Ba4Nb9HO16 (space group Cmmm) was studied in r2SCAN, where its surface energy of the lowest termination of the easiest face equals 0.61 J/m² and its work function of the lowest termination of the easiest face equals 1.00 eV. Within r2SCAN, orthorhombic Ti₂Be₂Ga intermetallic (space group Cmmm) is found to have a surface energy of the lowest termination of the easiest face of 1.70 J/m². cubic ScTaRu₂ intermetallic (space group Fm-3m) was studied in PBEsol, where its surface energy of the lowest termination of the easiest face equals 2.25 J/m² and its work function of the lowest termination of the easiest face equals 2.48 eV. Within r2SCAN, trigonal scandium aluminum oxide (Sc₆Al₂O) (space group P-3m1) is found to have a surface energy of the lowest termination of the easiest face of 1.30 J/m² and a work function of the lowest termination of the easiest face of 3.46 eV.